According to DFT (PBE), Sn3GeTe4 [Pm-3m] has a unit cell volume (8 atoms) of 252.3 Å³ and a volume per atom of 31.54 Å³.

At the DFT (PBEsol) level, Mg5TiSn2 [C222] shows a unit cell volume of 334.1 Å³, a number of atoms in the cell of 16 and a volume per atom of 20.88 Å³.

According to DFT (PBEsol), chalcopyrite ZnSiAs2 has a volume of the unit cell (16 atoms) of 342.1 Å³.

At the r2SCAN+rVV10 level, the lithium molybdenum cobalt germanide LiMo4Co5Ge5 [I-4] shows a cell volume (Z = 2) of 429.0 Å³.

At the DFT (LDA) level, intermetallic MgScZn2 [Fm-3m] shows a unit cell volume of 261.5 Å³, a number of atoms in the cell of 16 and a volume per atom of 16.35 Å³.

According to DFT (r2SCAN), the copper iron oxide CuFe2O4 [R3m] has a cell volume V (hexagonal axes) of 438.1 Å³, a number of atoms in the cell of 42 and a volume per atom of 10.43 Å³.

According to DFT (PBE), CoPdSi2 [P21] has a unit cell volume (Z = 2) of 100.6 Å³ and a volume per atom of 12.58 Å³.

At the r2SCAN+rVV10 level, YRuGa3 [Pm-3m] shows a volume of the unit cell of 257.9 Å³ and a number of formula units Z of 3.

According to r2SCANh, the mercury zinc vanadium oxide Hg8Zn7VO16 [C2/m] has a unit cell volume of 849.9 Å³ and a number of atoms in the cell of 64.

According to r2SCAN+rVV10, BaZnSb2 [I4/mmm] has a unit cell volume of 475.7 Å³, a number of formula units Z of 4 and a volume per atom of 29.73 Å³.

According to RPBE, hexagonal-diamond Ge has a volume of the unit cell of 99.20 Å³ and a number of atoms in the cell of 4.

At the r2SCAN+rVV10 level, ReWS2Se2 [Cm] shows a unit-cell volume of 231.0 Å³, a number of atoms in the cell of 12 and a volume per atom of 19.25 Å³.

At the DFT (PBE) level, α-WB shows a volume of the conventional unit cell of 168.0 Å³ and a number of atoms in the cell of 16.

At the PBE0 level, α-cristobalite SiO2 [P41212] shows a unit cell volume of 181.8 Å³ and a number of formula units Z of 4.

At the DFT (LDA) level, the potassium silver chloride KAg2Cl3 [Immm] shows a cell volume (12 atoms) of 275.1 Å³.

According to PET-OMAD-S (machine-learned potential), Zn3GaN [Pm-3m] has a unit cell volume of 70.11 Å³ and a number of atoms in the cell of 5.

According to GFN1-xTB (tight binding), AlB3P4 [Imm2] has a unit cell volume (Z = 2) of 306.5 Å³ and a volume per atom of 19.16 Å³.

At the DFT (PBEsol) level, the cesium gold bromide Cs3Au2Br [P4/mmm] shows a cell volume V (Z = 1) of 220.5 Å³.

At the PBE+U level, Ni3Bi4O6F6 [I-43m] shows a unit cell volume of 572.3 Å³ and a number of formula units Z of 2.

At the DFT (PBEsol) level, the gallium aluminum phosphide GaAl2P3 [I-4m2] shows a unit-cell volume of 244.2 Å³, a number of atoms in the cell of 12 and a volume per atom of 20.35 Å³.

At the DFT (r2SCAN) level, KTlBa2Br6 [R3] shows a volume of the unit cell (hexagonal axes) of 1287 Å³, a number of atoms in the cell of 30 and a volume per atom of 42.91 Å³.

At the PET-OMat-S (machine-learned potential) level, the rubidium sulfide Rb2S3 [Cmc21] shows a unit cell volume of 642.8 Å³ and a number of atoms in the cell of 20.

According to HISS, the vanadium tantalum hafnium carbide VTa4HfC6 [P-3m1] has a cell volume of 129.0 Å³ and a number of atoms in the cell of 12.

According to DFT (r2SCAN), Ba5Sc2Ti2O11F2 [I4/mmm] has a volume of the unit cell (Z = 2) of 635.4 Å³.